Simulation summary

[r2SCAN+rVV10] O12ReTe2V [P2_1]: magnetic moment = 0.00 μB per formula unit